Calculated properties

Q: What does r2SCAN+rVV10 give for LiAgSn2Se4 in Fmm2?
A: The volume per atom is 25.9 Å³/atom.